Calculated properties

At the r2SCAN meta-GGA level, Hg3Li8Na4Pb (Pm-3m, #221) shows a conventional cell volume of 325.7 Å³ and a number of formula units Z of 1.
At the PET-OMAD-S+D3(BJ) (machine-learned potential) level, Ga8PAs5Sb2 (R3m) shows a conventional cell volume (hexagonal axes, 48 atoms) of 1103 Å³.
According to MACE-MPA-0 (machine-learned potential), lanthanum orthovanadate (I41/a, #88) has a conventional cell volume of 331.7 Å³, a number of formula units Z of 4 and a volume per atom of 13.82 Å³.
At the DFT (PBE) level, CaCo2Mg9 (P6/mmm, #191) shows a conventional cell volume (12 atoms) of 267.0 Å³.
At the r²SCAN+rVV10 level, platinum disulphide (Fd-3m, #227) shows a conventional cell volume (48 atoms) of 978.7 Å³.
At the r2SCAN meta-GGA level, half-Heusler FeSbTa (F-43m, #216) shows a conventional cell volume of 206.9 Å³ and a number of formula units Z of 4.
According to rev-vdW-DF2, Mo3ReS5Se2Te (Pm, #6) has a conventional cell volume of 232.2 Å³, a number of formula units Z of 1 and a volume per atom of 19.35 Å³.
According to DFT (PBEsol), K2NiF4-type potassium tetrafluorocobaltate(II) has a conventional cell volume of 210.7 Å³, a number of atoms in the cell of 14 and a volume per atom of 15.05 Å³.
At the r2SCAN meta-GGA level, lithium aluminium oxide (R-3m, #166) shows a conventional cell volume (hexagonal axes) of 194.4 Å³ and a number of atoms in the cell of 24.
At the DFT (PBE) level, hafnium(IV) silicate (P63mc, #186) shows a conventional cell volume of 280.2 Å³ and a number of atoms in the cell of 12.
At the PBE+D3(BJ) level, zirconium(I) bromide (R-3m, #166) shows a conventional cell volume (hexagonal axes, Z = 6) of 294.8 Å³.
At the r2SCAN meta-GGA level, CaPPt (I41md, #109) shows a conventional cell volume (Z = 4) of 234.2 Å³.
At the r2SCAN meta-GGA level, CoMnNiZr (F-43m, #216) shows a conventional cell volume (Z = 4) of 232.3 Å³.
At the r²SCAN+D3(BJ)+SOC level, Y3As2 (R-3m) shows a conventional cell volume (hexagonal axes, 15 atoms) of 413.1 Å³.
According to r²SCAN+rVV10, CdPbS2 (P-6m2, #187) has a conventional cell volume of 250.0 Å³ and a number of atoms in the cell of 8.
At the r2SCAN meta-GGA level, In2Mg2SrZn2 (R-3m, #166) shows a conventional cell volume (hexagonal axes, 21 atoms) of 508.4 Å³.
At the MACE-MPA-0 (machine-learned potential) level, Hg3SSe5Zn3 (P3m1, #156) shows a conventional cell volume (12 atoms) of 318.6 Å³.
At the DFT (PBEsol) level, TmCuGe (P63mc) shows a conventional cell volume (6 atoms) of 109.7 Å³ and a volume per atom of 18.28 Å³.
According to rev-vdW-DF2, monoclinic yttrium orthoniobate has a conventional cell volume (24 atoms) of 295.7 Å³ and a volume per atom of 12.32 Å³.
According to LAK, HfN2Ti (P4/mmm, #123) has a conventional cell volume of 43.51 Å³ and a number of formula units Z of 1.
According to r2SCAN meta-GGA, HfN8VZr6 (P2/m, #10) (remark: doubtful) has a conventional cell volume of 187.5 Å³, a number of atoms in the cell of 16 and a volume per atom of 11.72 Å³.
According to DFT (PBEsol), Au3Ag2 (Immm) has a conventional cell volume of 168.2 Å³, a number of formula units Z of 2 and a volume per atom of 16.82 Å³.
According to r2SCAN meta-GGA, Ge2I6Zn (Pm, #6) has a conventional cell volume (Z = 2) of 709.2 Å³ and a volume per atom of 39.40 Å³.
According to r2SCAN meta-GGA, Ba4O12OsRu3 (R-3m, #166) has a conventional cell volume (hexagonal axes) of 814.2 Å³ and a number of atoms in the cell of 60.
At the PET-MAD-S 1.6 (machine-learned potential) level, SiGe (C2/m) shows a conventional cell volume of 513.2 Å³ and a number of formula units Z of 12.
At the r2SCAN meta-GGA level, KN2Ta (P4/nmm, #129) shows a conventional cell volume (Z = 2) of 135.6 Å³.
According to r²SCAN+rVV10, MgCdZn2O4 (I-42m) has a conventional cell volume (16 atoms) of 202.6 Å³.
According to MEAM (force field), CoFeMn (P3m1, #156) has a conventional cell volume of 35.01 Å³ and a number of formula units Z of 1.
At the DFT (PBEsol) level, B20 nickel monosilicide shows a conventional cell volume of 89.20 Å³ and a number of formula units Z of 4.
According to r2SCAN meta-GGA, GdLiSn (P63mc, #186) has a conventional cell volume of 572.2 Å³, a number of atoms in the cell of 24 and a volume per atom of 23.84 Å³.
At the r²SCAN+rVV10 level, F3O4Ti3 (Pmmm, #47) shows a conventional cell volume (10 atoms) of 124.2 Å³.
According to HSE06 hybrid DFT, MgMn4Zr (F-43m, #216) has a conventional cell volume (24 atoms) of 316.3 Å³.